Simulation summary

r²SCAN+rVV10 predicts that InK3P2 in Ibam has a mass density of 2.64 g cm⁻³, an E_hull (compound itself excluded from the hull) of -21 meV/atom and an energy of cohesion of 2.61 eV/atom. Experimentally, it has a density of 2.58 g/cm³ (orthorhombic, X-ray density).
VASP (PBEsol with hybrid band edges) gives CuI with 40% CuBr, doped with 10^18.5 cm⁻³ Li, grown at 200 °C with anion share 0.8 a base-10 logarithm of the hole concentration per cm³ of 18.09 and a common logarithm of the compensating charge per cubic centimetre of 17.32.